crystal	space group	theory	result
WTiRh6	P-6m2, No. 187	r2SCAN meta-GGA	volume of the unit cell 111.9 Å³; number of formula units Z 1
Hf5ZrC4	C2/m, No. 12	r2SCAN meta-GGA	volume of the unit cell (20 atoms) 300.6 Å³
A15 triniobium aluminide	-	r2SCAN meta-GGA	volume of the unit cell 139.1 Å³; number of atoms in the cell 8
Ta3Hf5Si8	Pmm2, No. 25	PET-OMat-S (machine-learned potential)	volume of the unit cell 274.0 Å³; number of formula units Z 1
HfV2Al2In2	Imm2	r2SCAN meta-GGA	volume of the unit cell 242.8 Å³; number of formula units Z 2
Li2BaF4	Ama2	r2SCAN meta-GGA	volume of the unit cell (Z = 4) 327.6 Å³; volume per atom 11.70 Å³
SnSiGeO6	P1	PET-OMat-S (machine-learned potential)	volume of the unit cell 136.9 Å³; number of atoms in the cell 9; volume per atom 15.22 Å³
CuAl6Si2	P-62m, No. 189	MACE-MPA-0 (machine-learned potential)	volume of the unit cell (Z = 1) 142.2 Å³; volume per atom 15.80 Å³
AlZr6Sn	P-6m2, No. 187	r2SCAN meta-GGA	volume of the unit cell (8 atoms) 173.9 Å³; volume per atom 21.73 Å³
Cs2IBr3F2	I4mm, No. 107	HSE06 hybrid DFT	volume of the unit cell 582.2 Å³; number of atoms in the cell 16
Ce8BiTh3O24	P3m1, No. 156	r2SCAN meta-GGA	volume of the unit cell (36 atoms) 496.8 Å³
SiGe	Fmmm, No. 69	r2SCAN meta-GGA	volume of the unit cell (16 atoms) 361.0 Å³